Calculated properties

At the a photovoltaic cell's simulation (drift-diffusion, with HSE06's gap and AMSET on r²SCAN's bands) level, Ba₄As₂Te [No. 9] (light: 638, lifetime: 1, gap: HSE06, bands: semilocal) shows an optical-to-electrical conversion efficiency under 638 nm laser irradiation of 48.2 %, an open-circuit voltage under 638 nm laser illumination of 1.21 V, a zero-bias spectral responsivity (SR) at a laser wavelength of 638 nm of 495 mA/W and a PV cell fill factor under monochromatic laser light at 638 nm of 80 %.

According to anisotropic Eliashberg theory in r²SCAN, Sc₃Nb₄C₃N₄ [No. 166] (spin-orbit: if heavy) has an anisotropic Eliashberg Tc with the r2SCAN functional (incl. SOC correction, if any) of 14.3 K.